compound & space group & theory & result \\
\hline
CaPdIn₆ & P4/mmm & r²SCAN & energy above the ground-state hull 40 meV/atom; cohesive energy 2.95 eV per atom; density of states at the Fermi level 0.32 per eV per atom; unenhanced Sommerfeld coefficient γ 6.08 mJ/(mol K²); mass density 6.86 g/cm^3 \\
BiTiSe₂ & P2/c & r²SCAN & energy above the ground-state hull 70 meV/atom; cohesive energy 3.91 eV per atom; density of states at the Fermi level 0.50 per eV per atom; unenhanced Sommerfeld coefficient γ 4.68 mJ/(mol K²); mass density 6.94 g/cm^3; spin-orbit-corrected formation energy per atom -0.911 eV per atom \\
Eu₅Cd₂Sb₅O & Cmcm & r2SCAN+rVV10 & energy above the ground-state hull 0.0 meV/atom; cohesive energy 3.75 eV per atom; density of states at the Fermi level 0.75 per eV per atom; unenhanced Sommerfeld coefficient γ 23.0 mJ/(mol K²); mass density 7.39 g/cm^3; spin-orbit-corrected formation energy per atom -1.333 eV per atom \\
CeAc₃N₄ & Pmn2₁ & r²SCAN & energy above the ground-state hull 22 meV/atom; cohesive energy 5.58 eV per atom; density of states at the Fermi level 0.36 per eV per atom; unenhanced Sommerfeld coefficient γ 6.80 mJ/(mol K²); mass density 9.00 g/cm^3; spin-orbit-corrected formation energy per atom -1.373 eV per atom \\